Calculated properties

orthorhombic K2AsH in Cmcm / r2SCAN+rVV10 / single-axis rms displacement u_rms (K, 0 K) 0.069 Å / single-axis rms displacement u_rms (As, 0 K) 0.056 Å / single-axis rms displacement u_rms (H, 0 K) 0.181 Å